First-principles data

DFT-r2SCAN gives Ca5Au4Zn in P4/mmm a stiffness matrix element C11 of 77.3 GPa, a stiffness matrix element C12 of 39.3 GPa, a stiffness matrix element C13 of 38.9 GPa, a stiffness matrix element C33 of 72.4 GPa, a stiffness matrix element C44 of 20.8 GPa and a stiffness matrix element C66 of 25.1 GPa.
r2SCAN+rVV10 gives BaAg2SiSe4 in I-42m a dν/dP of the highest-wavenumber mode of 6.2 cm-1/GPa, a −d ln ω_max/d ln V of 0.68, a minimum mode Grüneisen parameter for frequencies at or above 50 cm-1 of 0.46 and a B of 45 GPa.
r2SCAN+U gives SrVO3 in P21/m a stiffness matrix element C11 of 119 GPa, a stiffness matrix element C12 of 75.9 GPa, a stiffness matrix element C13 of 57.9 GPa, a stiffness matrix element C22 of 217 GPa, a stiffness matrix element C23 of 51.0 GPa and a stiffness matrix element C33 of 126 GPa.
DFT-r2SCAN predicts that iron vanadium oxide (FeV2O6) in P42nm has a Néel temperature T_N of 158 K, a magnetic ordering temperature in the mean-field approximation of 240 K, a Curie-Weiss temperature θ_CW of -27 K, a bandwidth of the spin-wave dispersion of 143 meV and a maximum spin-wave velocity of 7.9 km/s.
DFT-r2SCAN gives NiGa2S4 (nickel gallium sulfide) in C2 an atomic volume of 20.5 Å³ per atom.
DFT-r2SCAN predicts that intermetallic Ir3Cu2 in R-3m has a formation energy of 0.07 eV/atom.
DFT-r2SCAN gives intermetallic Zr2TiRh in P4/mmm (remark: without LO-TO splitting) a top zone-centre optical mode of 234 cm⁻¹.
DFT-r2SCAN gives the Ga 2p core level of GaAl3O6 in R-3 (reference: gallium, in space group 64) an E_B referred to the valence-band maximum (VBM) of 1115.27 eV, a core-level binding energy shift of -1.13 eV, an initial-state component of the XPS chemical shift of -3.52 eV and a screening correction to the initial-state core-level shift of 2.39 eV.
DFT-r2SCAN gives intermetallic Y5MgAg4 in P4/mmm a ratio of absorption cross-section to particle volume for a small sphere suspended in water at wavelengths of 400 to 700 nm of 31 μm²/μm³ and a ratio of absorption cross-section to particle volume for a small sphere suspended in water at wavelengths of 700 to 1350 nm of 8.3 μm²/μm³.
DFT-r2SCAN predicts that SrTaO2N (strontium tantalum oxynitride) in Cc has a minimum tantalum–nitrogen bond distance d_min of 1.89 Å, a minimum tantalum–oxygen bond distance d_min of 1.99 Å and a minimum strontium–oxygen bond distance d_min of 2.56 Å.
DFT-r2SCAN gives Zn2GeO4 (zinc germanate) in Pnma a theoretical band gap of 2.65 eV. Measurements on Zn2GeO4 (R-3) find a band gap of 4.68 eV.
r2SCAN+U+rVV10 shifted to the HSE06 gap gives RbTl2VBr6 in R-3 an index of refraction at 589 nm for light polarized perpendicular to the c-axis of 2.01 and a n (E ∥ c, λ = 589 nm) of 2.05.
DFT-HSE06 predicts that v_Si in spodumene (LiAlSi2O6) (remark: further charges may be stable) has an E(3+/2+) - E_VBM of 0.70 eV, an E_CBM - E(3+/2+) of 6.84 eV, an E(2+/+) - E_VBM of 1.69 eV, an E_CBM - E(2+/+) of 5.85 eV, an E(+/0) - E_VBM of 2.28 eV and an E_CBM - E(+/0) of 5.26 eV.
r2SCAN+rVV10 predicts that In2TeS5 in P1 has a stiffness matrix element C11 of 48.0 GPa, a stiffness matrix element C12 of 21.7 GPa, a stiffness matrix element C13 of 18.5 GPa, a stiffness matrix element C22 of 39.2 GPa, a stiffness matrix element C23 of 14.5 GPa and a stiffness matrix element C33 of 39.1 GPa.
DFT-r2SCAN gives Sc4P2SbAsO16 in Immm (uniaxial [010] strain of +1.2%) an energy at which optical absorption first reaches 10 per micrometre of 5.044 eV, an optical reflectivity at a wavelength of 589 nm of 12.63 %, a real part of the complex refractive index at 589 nm of 2.103, an absorption index k at 589 nm of 0.004, a real part of the complex refractive index at 193 nm of 2.260 and an absorption index k at 193 nm of 0.939.
DFT-r2SCAN gives hafnium iron germanide (HfFeGe) in I4/mmm a 4p-projected electron count per Ge site in the occupied bands of 3.2 and a centroid of the occupied Ge 4p PDOS (E_F = 0) of -3.47 eV.